Computed values

| Formula | Space group | Method | ε2^inter(0.5 eV) | ε2^inter(0.75 eV) | ε2^inter(1 eV) | ε2^inter(1.25 eV) | ε2^inter(1.5 eV) | ε2^inter(2 eV) |
|---|---|---|---|---|---|---|---|---|
| Ca3ScSn12 | P4/mmm | r2SCAN | 154 | 110 | 84 | 52 | 39 | 21 |